Computed values

Formula  Symmetry  Theory  Small-sphere absorption in water over the 400–700 nm range [μm²/μm³]  Small-sphere absorption in water over the 700–1350 nm range [μm²/μm³]
Zr₃Ni₂In₃  P6̄2m, No. 189  DFT (r2SCAN)  14  3.8